Task: estimate the DFT-r2SCAN result for CdPbSSe [Pmm2].
Answer: cell volume (Z = 1) 128.4 Å³